crystal & symmetry & functional & remark & magnetic moment [μB/atom] \\
\hline
Pb16Zr12Ti3OsO48 & P1, triclinic & DFT (r2SCAN) & the magnetic order is undecided & 0.03 \\
TiNb2O7 & P1, triclinic & hybrid DFT (HSE06) & - & 0.00 \\